| formula | space group | case | theory | remark | result |
|---|---|---|---|---|---|
| K6U5O15(AsO4)2 | P21/c | - | r2SCAN | - | avg. Bader charge (K) 0.89 e; avg. Bader charge (U) 3.04 e; avg. Bader charge (As) 2.81 e; avg. Bader charge (O) -1.14 e |
| Ga2(HPO3)3·4H2O | P2_1 | - | r2SCAN | - | electron DOS mass mde 1.5 m₀; NC (300 K) 4.8e+19 cm⁻³; energy of the next conduction band above the lowest one 0.66 eV; mh 30 m₀; effective hole mass for density of states calculations 20 m₀; Nv at 300 K 2.3e+21 cm⁻³ |
| Sr2RhTaO6 | I4/m | Ti_Ta, in the growth that favours it most | r2SCAN with HSE06 band edges | further charges may be stable | formation energy (EF = Eg/2) -0.49 eV |
| Rb3AuSe2 | R-3c | - | r2SCAN+rVV10 shifted to the HSE06 gap | - | ordinary refractive index at 589 nm 1.91; refractive index along the c axis at 589 nm 2.31 |
| Rb2CaEuBi2 | P-4m2 | - | r2SCAN+rVV10 | - | electron DOS mass mde 0.31 m₀; NC (300 K) 4.4e+18 cm⁻³; energy separation to the next conduction band of the same spin 0.61 eV; E(VB) − E(VB−1) in the spin channel of the valence-band maximum 0.00 eV |
| melt-quenched amorphous Se90Si10 | - | - | r2SCAN+rVV10 | a learned potential made the glass | high-frequency relative permittivity (ε∞) 6.39; static dielectric constant (electronic + ionic) 7.75 |
| MgGeTe2 | R-3m | - | PET-OMat-S (machine-learned potential) | - | lowest zone-center optical phonon frequency (negative if imaginary) 45.66 cm-1 |
| CoCu2 | P-3m1 | -1.5% biaxial strain in the (0001) plane | LDA | - | magnetization M 0.4 μ_B/atom |
| LaMgRu2Ge2 | P4mm | - | r2SCAN | - | La-site Vzz -7.65 ×10²¹ V/m²; quadrupole asymmetry parameter for lanthanum 0.00; absolute value of the nuclear quadrupole coupling constant of lanthanum 38.1 MHz; highest NQR transition frequency for La 8.17 MHz; Mg-site Vzz -0.31 ×10²¹ V/m²; quadrupole asymmetry parameter for magnesium 0.00 |
| ordered Hf0.25Zr0.75O2 | Pm | - | PBEsol | - | bulk modulus B 248 GPa |
| CaFeNiSi2 | I-4m2 | -2% biaxial strain in the (001) plane | r2SCAN | - | electronic density of states near the Fermi level (within about 0.2 eV) 0.369 states/eV per atom; E_strain 10.43 meV atom⁻¹; mean biaxial stress (tension positive) -5.632 GPa |
| film of orthorhombic TiSi(210) on orthorhombic BeSiN2(010) | - | - | r2SCAN+rVV10 | this method failed a lab check: work of separation | work of interfacial separation 1.98 J/m^2 |
| Cd4HgS5 | I-4m2 | - | CAM-B3LYP | - | average volume per atom 26 A^3/atom |
| RuW2Se4 | P-1 | 99Ru Mössbauer spectroscopy | r2SCAN | - | Ru Mössbauer isomer shift with respect to ruthenium metal -0.42 mm/s; Ru Mössbauer quadrupole coupling constant e²qQ -0.26 mm/s; Ru-site Vzz -3.41 ×10²¹ V/m²; quadrupole asymmetry parameter for ruthenium 0.79 |
| BeZn3Te3S | R3m | - | r2SCAN | - | electron effective mass 0.26 m₀ |
| Mg2HgZnSe4 | I-42m | Fe_Mg | r2SCAN+rVV10 with HSE06 band edges | - | number of unpaired electrons (q = +1) 5; number of unpaired electrons (q = 0) 4 |
| CuAgCd2Ga2Se6 | P1 | - | r2SCAN | - | formation energy per atom -0.6 eV per atom |
| In2Te2Se | Cc | at 300 K | r2SCAN+rVV10 | - | phononic part of the thermal conductivity 1.8 W m-1 K-1; κ_lat without phonon-isotope scattering 1.8 W m-1 K-1; κL at 100 nm grain size 1.2 W m-1 K-1; lattice component of thermal diffusivity 1.5 mm²/s; volumetric specific heat at constant volume 1.18 MJ/(m³ K); anharmonic phonon linewidth as a percentage of phonon frequency (weighted by heat capacity) 1.9 |
| KGdCuS3 | Cmcm | - | HSE06 | - | theoretical Eg (direct) 0.86 eV |
| Sc5SiS4 | I4/m | - | PBEsol | - | a-axis length 8.228 Å; c lattice constant 5.201 Å; density 3.595 g cm⁻³; average nearest-neighbor distance 2.586 Å |
| Rh2Pd | I4/mmm | (100) surface plane, 5.4 Å film | r2SCAN | - | specific surface energy 2.4 J/m^2 |
| ErCu4Zn | F-43m | on the lattice of ScCu4Zn | LDA | - | electronic density of states near the Fermi level (within about 0.2 eV) 3.023 states/eV per atom; spin polarization near the Fermi level -84.40 %; maximum local spin moment 2.510 μB |
| ZrIr2In7 | I4/mmm | - | r2SCAN | - | ħω_p (intraband, unscreened) 4.47 eV; lowest unscreened intraband plasma energy over electric-field directions 3.37 eV; energy of the lowest-lying plasmon 13.17 eV; solar absorptance of an opaque sample 42 %; visible transmittance T_vis at a film thickness of 10 nm 25 %; hyperbolic window width 0.00 eV |
| Hf2ZrIn3 | Cmmm | - | r2SCAN | - | 5d-projected local density of states at the Fermi level per eV per hafnium atom 0.88; 4d-projected local density of states at the Fermi level per eV per zirconium atom 0.85; 5s-projected local density of states at the Fermi level per eV per indium atom 0.024; 5p-projected local density of states at the Fermi level per eV per indium atom 0.16 |
| Ca2MgAl3 | R-3m | - | PBEsol | - | ρ(300 K) 13 uOhm cm |
| C6H14MgN8O14 | P-1 | - | r2SCAN+rVV10 | - | Mg-site Vzz -0.48 ×10²¹ V/m²; quadrupole asymmetry parameter for magnesium 0.40; absolute value of the nuclear quadrupole coupling constant of magnesium 2.30 MHz; highest NQR transition frequency for Mg 0.670 MHz |
| Pb4Sn3S7 | R3m | Bi_Pb (site 2 of 4), 6.25% Bi | PBEsol | - | a-axis length 4.111 Å; c lattice constant 71.17 Å; average bond length at the dopant site (6 nearest neighbors) 2.853 Å; relative change in volume per atom 0.063 % |
| Se8S | C2 | - | HSE06 | - | theoretical Eg (direct) 2.25 eV |
| Kr | P63/mmc | +2% uniaxial strain along [1-100], other dimensions held | LDA | without LO-TO splitting | ω_max(Γ) 62 cm-1 |
| Y2ScInN4 | P4/mmm | -1% biaxial strain in the (001) plane | HSE06 | - | theoretical lowest direct bandgap 1.032 eV; E_strain 3.420 meV atom⁻¹; mean biaxial stress (tension positive) -3.995 GPa |
| film of cubic Ar(100) on cubic SrO(100) | - | - | r2SCAN+rVV10 | - | work of interfacial separation 0.150 J/m^2; shortest distance across the interface 3.45 Å; interfacial dipole energy -0.373 eV |
| CuAl2PN4 | Pc | - | HSE06 | - | theoretical Eg (direct) 3.86 eV |